Computed values

compound & space group & functional & ħω_ph at 50% of cumulative ρ(77 K) [meV] \\
\hline
tetragonal Nb$_{5}$Sb$_{4}$ & #87 & r²SCAN & 13 \\
half-Heusler MgCuBi & - & r²SCAN & 9.1 \\
AlB2-type vanadium diboride & - & r²SCAN & 32 \\
CaIrGe3 & I4mm & PBEsol+SOC & 11 \\
tetragonal Tm$_{2}$Au$_{2}$Sn & #136 & r²SCAN & 7.3 \\
monoclinic Zr$_{4}$C$_{3}$ & #12 & r²SCAN & 22 \\
Sc3NiC4 & Immm & r²SCAN & 25 \\
hexagonal Sc$_{3}$PtGa$_{5}$ & #189 & PBEsol+SOC & 17 \\
tetragonal ZrGeTe & #129 & r²SCAN & 18 \\